1. Al3GeIr4Rh4Zn4 in P-42m: PET-OMAD-S (machine-learned potential) volume of the unit cell (Z = 1) 212.1 Å³
2. alpha-SiZr: DFT-PBE volume of the unit cell (8 atoms) 142.0 Å³
3. BaBi3Pd in I4mm: DFT-r2SCAN volume of the unit cell 318.0 Å³, number of atoms in the cell 10
4. NSnY2 in P63/mmc: DFT-PBEsol volume of the unit cell 161.5 Å³, number of atoms in the cell 8, volume per atom 20.19 Å³
5. In2Li2S6Si in Cc: DFT-PBEsol volume of the unit cell 952.2 Å³, number of atoms in the cell 44, volume per atom 21.64 Å³
6. NbPBr in P-6m2: PBE+D3(BJ) volume of the unit cell 115.1 Å³, number of formula units Z 2
7. BaPtGaSn2 in I4mm: DFT-r2SCAN volume of the unit cell (Z = 2) 252.5 Å³
8. Ag4LaY5 in P4/mmm: DFT-r2SCAN volume of the unit cell (Z = 1) 262.0 Å³
9. OZr2 in P-3m1: DFT-HSE06 volume of the unit cell (3 atoms) 47.68 Å³
10. CsLuCdS3 in Cmcm: DFT-r2SCAN volume of the unit cell (24 atoms) 677.8 Å³
11. Ge5Si3 in P-43m: PET-MAD-S 1.6 (machine-learned potential) volume of the unit cell 174.1 Å³, number of formula units Z 1
12. Ge2MgNi2 in Cmcm: DFT-r2SCAN volume of the unit cell 306.0 Å³, number of atoms in the cell 20, volume per atom 15.30 Å³